1. RhCo₂Ti₃ (space group P4/mmm, #123): r²SCAN site-resolved magnetic moment (Co) 1.49 μB, site-resolved magnetic moment (Rh) 0.11 μB
2. NpSrRbCl₆ (space group P3̄1c, #163): r2SCAN+U site-resolved magnetic moment (Np) 3.70 μB
3. MnBaCsO₄ (space group Pnma, #62): r2SCAN+U site-resolved magnetic moment (Mn) 1.54 μB
4. Zn₂Pt₈Fe (space group C2/m, #12): r²SCAN site-resolved magnetic moment (Fe) 3.49 μB